crystal; space group; method; result
RbTiSnCl6; C2; r2SCAN+U+rVV10 shifted to the HSE06 gap; "refractive index at 589 nm for light polarized nearly perpendicular to the ab plane 1.83; b-axis refractive index at 589 nm 1.86; refractive index at 589 nm in a direction 8° from the a axis 2.02"
K4MgU3N8; R-3m; r2SCAN shifted to the HSE06 gap; "index of refraction at 589 nm for light polarized perpendicular to the c-axis 2.74; c-axis refractive index at 589 nm 2.20"
MnBr2F8; P-1; r2SCAN+rVV10 shifted to the HSE06 gap; "refractive index for 589 nm light polarised at an angle of 26° to the b-axis 1.60; refractive index (589 nm, 20° from c) 2.15; refractive index at 589 nm in a direction 40° from the a axis 2.79"
C12H14BrNO2; P21; r2SCAN+rVV10 shifted to the HSE06 gap; "refractive index at 589 nm in a direction 38° from the a axis 1.63; b-axis refractive index at 589 nm 1.74; refractive index (589 nm, 27° from c) 1.91"
C16H16Au2Cl4CuN10; C2/m; r2SCAN+rVV10 shifted to the HSE06 gap; "b-axis refractive index at 589 nm 1.60; refractive index (589 nm, 13° from c) 1.71; refractive index at 589 nm in a direction 28° from the a axis 1.85"
SrCoWO6; C2; r2SCAN+U shifted to the HSE06 gap; "refractive index (589 nm, 12° from c) 2.15; refractive index at 589 nm in a direction 12° from the a axis 2.42; b-axis refractive index at 589 nm 2.47"
C11H10O4; P-1; r2SCAN+rVV10 shifted to the HSE06 gap; "refractive index at 589 nm in a direction 24° from the a axis 1.67; refractive index for 589 nm light polarised at an angle of 43° to the b-axis 1.88; refractive index (589 nm, 27° from c) 1.90"
AgVF6; R-3; r2SCAN shifted to the HSE06 gap; "index of refraction at 589 nm for light polarized perpendicular to the c-axis 2.92; c-axis refractive index at 589 nm 3.15"
La4PN2Te2; C2/m; r2SCAN+rVV10 shifted to the HSE06 gap; "refractive index at 589 nm for light polarized nearly perpendicular to the ab plane 2.38; b-axis refractive index at 589 nm 2.80; refractive index at 589 nm in a direction 6° from the a axis 3.00"
SrMgCu2H6; C2/c; r2SCAN shifted to the HSE06 gap; "refractive index at 589 nm in a direction 7° from the a axis 2.38; b-axis refractive index at 589 nm 2.50; refractive index at 589 nm for light polarized nearly perpendicular to the ab plane 2.63"
CsRbMgPb; P21/m; r2SCAN shifted to the HSE06 gap + spin-orbit coupling; "refractive index at 589 nm in a direction 52° from the a axis 2.89; b-axis refractive index at 589 nm 2.90; refractive index (589 nm, 37° from c) 2.37"
BaSr2Y2Cu2PtO10; Cm; r2SCAN shifted to the HSE06 gap; "refractive index (589 nm, 44° from c) 2.02; b-axis refractive index at 589 nm 2.03; refractive index at 589 nm in a direction 29° from the a axis 2.14"